Computed values

Calculations on Zn2Mn2S3Te (space group Pm, monoclinic) with PBEsol+DMFT yield a largest lasting moment of a d shell in the paramagnet of 4.746 μB and a largest instantaneous moment of a d shell of 4.773 μB.
Calculations on Ti2Mn2Co2GaAl (space group P-4m2) with DFT-PBEsol yield a magnetic moment of 0.24 μB/atom.
With DFT-PBEsol, we obtain for Ni2CuZn5 intermetallic (space group I4/mmm, tetragonal) a bulk modulus of 145 GPa.
With r²SCAN+rVV10, we obtain for cubic Co(111)/cubic K2Te(111) (remark: this method failed a lab check: work of separation) a work of separation of 0.664 J/m².